Q: What does optB86b-vdW give for Tl5BiGe2I12 (R3, #146)?
A: The net moment is 0.00 μB/formula unit.

Q: What does r²SCAN give for strontium holmium osmium oxide (Sr2HoOsO6) (I4/m, #87) (remark: 4f moments left out)?
A: The net moment is 0.00 μB/formula unit.

Q: What does r²SCAN+rVV10 give for CuTeSe (P2_13, #198)?
A: The net moment is 0.00 μB/formula unit.

Q: What does r²SCAN give for rhodium platinum antimonide (RhPtSb) (Pnma, #62)?
A: The net moment is 0.00 μB/formula unit.